Computed values

When HfGeS (P4/nmm) is calculated with GGA-PBEsol, the volume of the unit cell is 101.5 Å³, the number of formula units Z is 2 and the volume per atom is 16.92 Å³.
When NbCoP2 (P-6m2) is calculated with GGA-PBEsol, the volume of the unit cell is 108.2 Å³, the number of atoms in the cell is 8 and the volume per atom is 13.53 Å³.